Task: estimate the DFT (r2SCAN) result for AlIr$_{4}$Ca$_{2}$Ge$_{3}$ (P-4m2).
Answer: orbital-resolved DOS at E$_{F}$ for Ca 3d (eV⁻¹ per Ca atom) 0.26, orbital-resolved DOS at E$_{F}$ for Ir 5d (eV⁻¹ per Ir atom) 0.37, orbital-resolved DOS at E$_{F}$ for Al 3p (eV⁻¹ per Al atom) 0.33, orbital-resolved DOS at E$_{F}$ for Ge 4s (eV⁻¹ per Ge atom) 0.058 and orbital-resolved DOS at E$_{F}$ for Ge 4p (eV⁻¹ per Ge atom) 0.27

Q: What does DFT (r2SCAN) give for Y2CoIr3Ge4 (P-4m2)?
A: The orbital-resolved DOS at E$_{F}$ for Y 4d (eV⁻¹ per Y atom) is 0.67, the orbital-resolved DOS at E$_{F}$ for Co 3d (eV⁻¹ per Co atom) is 0.81, the orbital-resolved DOS at E$_{F}$ for Ir 5d (eV⁻¹ per Ir atom) is 0.49, the orbital-resolved DOS at E$_{F}$ for Ge 4s (eV⁻¹ per Ge atom) is 0.033 and the orbital-resolved DOS at E$_{F}$ for Ge 4p (eV⁻¹ per Ge atom) is 0.34.

Q: What does r2SCAN+rVV10 give for BiSnBa$_{2}$P (P2$_{1}$/m)?
A: The orbital-resolved DOS at E$_{F}$ for Ba 5d (eV⁻¹ per Ba atom) is 0.021, the orbital-resolved DOS at E$_{F}$ for Sn 5s (eV⁻¹ per Sn atom) is 0.017, the orbital-resolved DOS at E$_{F}$ for Sn 5p (eV⁻¹ per Sn atom) is 0.026, the orbital-resolved DOS at E$_{F}$ for Bi 6s (eV⁻¹ per Bi atom) is 0.003, the orbital-resolved DOS at E$_{F}$ for Bi 6p (eV⁻¹ per Bi atom) is 0.093 and the orbital-resolved DOS at E$_{F}$ for P 3p (eV⁻¹ per P atom) is 0.044.

Task: estimate the DFT (r2SCAN) result for InAu$_{5}$Ag$_{6}$ (Immm).
Answer: orbital-resolved DOS at E$_{F}$ for Ag 4d (eV⁻¹ per Ag atom) 0.046, orbital-resolved DOS at E$_{F}$ for Au 5d (eV⁻¹ per Au atom) 0.074, orbital-resolved DOS at E$_{F}$ for In 5s (eV⁻¹ per In atom) 0.13 and orbital-resolved DOS at E$_{F}$ for In 5p (eV⁻¹ per In atom) 0.48